Q: What does r²SCAN give for K4LaPtSi3 (Pmmn)?
A: The unit cell volume (Z = 2) is 704.5 Å³.

Task: estimate the PET-OMat-S (machine-learned potential) result for Ba2SnGe (C2).
Answer: unit cell volume 300.7 Å³ and number of formula units Z 2

Q: What does LDA give for TiIn2 (I4/mmm)?
A: The unit cell volume is 120.2 Å³, the number of atoms in the cell is 6 and the volume per atom is 20.03 Å³.

Q: What does LDA give for Hg3BiClI2 (Pm)?
A: The unit cell volume is 232.8 Å³, the number of formula units Z is 1 and the volume per atom is 33.25 Å³.

Q: What does r2SCAN+D3(BJ) give for C12H8Br2AuN4 (P-1)?
A: The unit cell volume is 337.8 Å³, the number of atoms in the cell is 27 and the volume per atom is 12.51 Å³.

Q: What does PET-OMat-S (machine-learned potential) give for Nb2Mo3 (R-3m)?
A: The unit cell volume (hexagonal axes, 15 atoms) is 250.5 Å³.

Task: estimate the r²SCAN result for Sm2GaGe (P2_1/m).
Answer: unit cell volume (Z = 2) 197.0 Å³

Q: What does LDA give for Al3BP3Sb (Pmm2)?
A: The unit cell volume (Z = 2) is 310.4 Å³.

Q: What does r²SCAN give for Mn4Co3 (R-3)?
A: The unit cell volume (hexagonal axes) is 499.4 Å³, the number of atoms in the cell is 42 and the volume per atom is 11.89 Å³.

Task: estimate the r²SCAN result for LiH3As2O7 (C2/m).
Answer: unit cell volume 533.5 Å³ and number of atoms in the cell 52

Q: What does PBEsol give for FrAgCuPo2 (I-4m2)?
A: The unit cell volume (10 atoms) is 319.0 Å³.

Task: estimate the SevenNet-0 (machine-learned potential) result for AgZn2InSe4 (I-42m).
Answer: unit cell volume (16 atoms) 420.5 Å³

Task: estimate the PET-OMat-S (machine-learned potential) result for Sc4InN5 (I4/m).
Answer: unit cell volume 236.6 Å³, number of atoms in the cell 20 and volume per atom 11.83 Å³

Task: estimate the PBEsol result for Co7Ge (Pmm2).
Answer: unit cell volume (Z = 1) 85.83 Å³ and volume per atom 10.73 Å³

Q: What does r²SCAN give for La2Ni3SnGe4 (P-4m2)?
A: The unit cell volume (Z = 1) is 185.1 Å³.

Q: What does HSE06 give for Cu10Mn2Sb4S13 (I-42m)?
A: The unit cell volume is 1159 Å³ and the number of atoms in the cell is 58.

Task: estimate the rev-vdW-DF2 result for SnPt2Te6 (P-3m1).
Answer: unit cell volume 242.3 Å³, number of atoms in the cell 9 and volume per atom 26.92 Å³

Q: What does r²SCAN give for Cr3OsO6(OH)2 (C2/m)?
A: The unit cell volume is 251.7 Å³ and the number of atoms in the cell is 28.

Q: What does MACE-MPA-0 (machine-learned potential) give for CoNi2Ga6 (P-3m1)?
A: The unit cell volume is 138.7 Å³ and the number of atoms in the cell is 9.

Q: What does PBEsol give for Nb3W4Mo (P4/mmm)?
A: The unit cell volume (Z = 1) is 130.0 Å³ and the volume per atom is 16.24 Å³.

Task: estimate the r²SCAN result for Mg6Ni7Al16 (Fm-3m).
Answer: unit cell volume 1711 Å³, number of formula units Z 4 and volume per atom 14.75 Å³

Q: What does r²SCAN give for Sr3CuRhO6 (C2/c)?
A: The unit cell volume is 599.3 Å³ and the number of formula units Z is 4.

Task: estimate the r²SCAN result for cubic Gd2O3.
Answer: unit cell volume 1260 Å³, number of atoms in the cell 80 and volume per atom 15.75 Å³

Task: estimate the r²SCAN result for Ti2Ni2AlBi (I-42d).
Answer: unit cell volume (Z = 4) 404.9 Å³

Task: estimate the SCAN+rVV10 result for Pt3STe3Se2 (R3).
Answer: unit cell volume (hexagonal axes) 588.9 Å³, number of atoms in the cell 27 and volume per atom 21.81 Å³

Task: estimate the rigid-ion Morse (force field) result for Ti2SnO6 (C222).
Answer: unit cell volume (18 atoms) 372.7 Å³

Task: estimate the r2SCAN+rVV10 result for KHoTe2 (R-3m).
Answer: unit cell volume (hexagonal axes) 413.8 Å³ and number of formula units Z 3

Q: What does PET-MAD-S 1.6 (machine-learned potential) give for Sr6AlInO2 (Fm-3m)?
A: The unit cell volume is 1128 Å³ and the number of formula units Z is 4.

Q: What does SevenNet-l3i5 (machine-learned potential) give for Ca2Y4Au4ZnAgIn6 (Imm2)?
A: The unit cell volume (36 atoms) is 848.5 Å³.

Q: What does r²SCAN give for Tm3Pt (Pnma)?
A: The unit cell volume is 415.4 Å³ and the number of formula units Z is 4.

Task: estimate the PBE result for Th (Pm-3n).
Answer: unit cell volume 262.2 Å³ and number of atoms in the cell 8

Q: What does PET-MAD-S 1.6 (machine-learned potential) give for ordered Ta0.25Nb0.75N (P-6m2)?
A: The unit cell volume (8 atoms) is 85.37 Å³.